Ti5HgB8 (P-6m2, No. 187)
functional: r²SCAN
D_calc: 6.25 g/cc
formation energy ΔE_cp relative to the most competing phases: 2 meV per atom
crystal binding energy relative to isolated atoms: 6.22 eV/atom
N(E_F): 0.20 per eV per atom

Zr3O(0001)/BaTiSi3O9(11-20)
functional: r2SCAN+rVV10 with HSE06 band edges
remark: this method failed a lab check: a barrier's change between two metals on one substrate
barrier height Φ_Bn: 0.52 eV
barrier height Φ_Bp: 4.54 eV

BaEuIrZn6 (P3m1, No. 156)
functional: HISS
net magnetic moment μ: 0.82 μ_B/atom

Mg2Gd3Cd (Cmmm, No. 65)
functional: PET-OMat-S (machine-learned potential)
remark: without LO-TO splitting
ω_max(Γ): 204 cm⁻¹

NiPt2Se6 (C2/m), electrons
functional: r2SCAN with spin–orbit coupling
remark: The undoped crystal's own electrons and holes change the coefficient by 10 μV/K or more up to 10²⁰ per cm³ at 300 K, up to 10²¹ at 600 K and up to 10²¹ at 900 K, and the second set's often at heavier doping and lower temperature too. Those values hang on the overlap, and on giving electrons and holes the same relaxation time. r2SCAN can close a real gap. HSE06 gives these bands a gap of 0.11 eV
peak relaxation-time-normalized power factor at 600 K with S at least 100 μV K⁻¹ in absolute value: 39 ×10¹⁰ W/(m K² s)

RbAu3Se2 (P-3m1, No. 164)
functional: r2SCAN with spin–orbit coupling
Seebeck coefficient S (undoped, DOS scattering, 900 K): -139 μV K⁻¹

MgAg4Bi2 (C2/m, No. 12), ISPIN = 1
functional: r2SCAN+rVV10
average volume per atom: 22.2 A^3/atom

BaCa3Mg8 (R3m)
functional: r²SCAN
calculated energy band gap: 0.00 eV

K2UAs2O9 (Pmmn, No. 59)
functional: r²SCAN
energy above the hull (EAH): 0.0 meV per atom
crystal binding energy relative to isolated atoms: 4.92 eV/atom
D_calc: 4.31 g/cc
SOC-corrected formation energy: -2.179 eV/atom

PbCdSnCl6 (P42nm)
functional: r2SCAN+rVV10
electric field gradient V_zz at Pb: -5.46 ×10²¹ V/m²
asymmetry parameter η of the Pb EFG tensor: 0.92
electric field gradient V_zz at Cd: -1.58 ×10²¹ V/m²
asymmetry parameter η of the Cd EFG tensor: 0.62
electric field gradient V_zz at Sn: -2.12 ×10²¹ V/m²
asymmetry parameter η of the Sn EFG tensor: 0.66

SrCo4B4 (P4_2/n, No. 86)
functional: r²SCAN
local magnetic moment on Co: 0.57 μ_B

4H-AlN (P63mc), N vacancy, site 2a at 0 0 0.31
functional: DD-RSH-CAM
transition level ε(0/-) measured down from the CBM: 0.99 eV
transition level ε(-/2-) measured from the VBM: 6.17 eV
transition level ε(-/2-) measured down from the CBM: 0.16 eV

Zr5Ge2Sb (I4/mcm, No. 140)
functional: r²SCAN
reflectivity (450 nm): 43 %
reflectivity (550 nm): 45 %
reflectivity (633 nm): 47 %
reflectivity (650 nm): 47 %

Cs2CrH5 (P4/mmm, No. 123)
functional: r²SCAN
⟨V_Bader⟩(Cs): 36.9 Å3
⟨V_Bader⟩(Cr): 11.7 Å3
⟨V_Bader⟩(H): 12.1 Å3

VW3 (Fm-3m)
functional: r²SCAN
shortest V–W distance: 2.70 Å
W–W nearest-neighbor distance: 2.70 Å

NiScON (P4/mmm, No. 123)
functional: r²SCAN
electron DOS effective mass: 1.1 mₑ
N_c at 300 K: 3e+19 per cm³
gap to the next-higher conduction band in the same spin channel: 0.36 eV
hole mass: 0.44 mₑ
m_h* (DOS): 0.85 mₑ
N_V (300 K): 2e+19 per cm³